YZrPt2 (Amm2) was studied in DFT (r2SCAN), where its elastic constant (C44) equals 22.3 GPa, its elastic constant (C55) equals 51.3 GPa and its elastic constant (C66) equals 66.3 GPa.
Within r2SCAN+rVV10, Ba3Au (Cmcm) is found to have an exfoliation energy of 42.3 meV/Å², an exfoliation energy of 268 meV/atom, a layer states at Fermi level of 0.74 per eV per atom, a layer work function of 2.59 eV and a layer net moment of 0.37 μB per formula unit.
MgNa2SiSe4 (I-42m) (on the lattice of MgAg2SiSe4) was studied in hybrid DFT (HSE06), where its lowest optical phonon at the zone centre (negative if imaginary) equals 45.93 cm⁻¹.
CoIr5Ni3 (P31m) was studied in PBEsol+DMFT, where its largest lasting moment of a d shell in the paramagnet equals 0.465 μB, its largest instantaneous moment of a d shell equals 1.571 μB and its mass enhancement of the quasiparticles equals 1.438.